Computed values

| Compound | Space group | Theory | DOS at EF with SOC [per eV per atom] |
|---|---|---|---|
| RuRhTe4 | P21/c | r²SCAN | 0.61 |